Calculated properties

According to r2SCAN, BaMgIn₂Ge [Imm2, orthorhombic] has a small-sphere absorption in water over the 400–700 nm range of 13 μm²/μm³ and a small-sphere absorption in water over the 700–1350 nm range of 5.3 μm²/μm³.

According to r2SCAN, Sr₄AgAuN [Cmcm, orthorhombic] has a small-sphere absorption in water over the 400–700 nm range of 31 μm²/μm³ and a small-sphere absorption in water over the 700–1350 nm range of 12 μm²/μm³.